B2 NdTl | PBE (remark: 4f moments left out) | net moment 0.00 μB/formula unit
alpha-Co2P2O7 (space group P21/c) | r²SCAN+U | net magnetisation 0.00 μB per formula unit
monoclinic La2Gd4O9 (space group #12) | HSE06 (remark: the magnetic order is undecided) | total magnetic moment per formula unit 0.00 μB
hexagonal KNbTe2 (space group #187) | r²SCAN+rVV10 | total magnetic moment 0.00 μB per formula unit
rhombohedral Nb2Mn3Si (space group #166) | BLYP (remark: another spin order may be lower) | net magnetisation per formula unit 3.08 Bohr magnetons
tetragonal FeNi15Cu4 (space group #123) | r2SCAN | net moment per formula unit 12.18 μB
tetragonal PbTi2ZrO6 (space group #123) | r2SCAN (remark: another spin order may be lower) | net magnetisation per formula unit 1.67 Bohr magnetons
Ag2CdO(CO3) (space group Pmn21) | r²SCAN+rVV10 | magnetic moment 0.00 μB/formula unit
Co3Ni2 (space group C2/m) | PBEsol (remark: another spin order may be lower) | net magnetisation 6.34 μB per formula unit
tetragonal La2Co2O3Se2 (space group #139) | PBEsol (remark: not the ground state) | magnetic moment 5.64 μB per formula unit
cubic PtPbBi (space group #216) | r²SCAN+rVV10 | total spin moment 0.00 μB/formula unit
tetragonal KNaS (space group #129) | r2SCAN | total magnetic moment 0.00 μB per formula unit
cubic BaMgSi (space group #198) | r2SCAN | net magnetisation 0.00 μB per formula unit
hexagonal LaNi2Ir3 (space group #191) | r2SCAN | total magnetic moment per formula unit 0.00 μB
tetragonal LiCdMn2Se4 (space group #82) | PBE | net magnetisation per formula unit 0.00 Bohr magnetons
rhombohedral LaYBr6 (space group #146) | r²SCAN+rVV10 | net magnetisation per formula unit 0.00 Bohr magnetons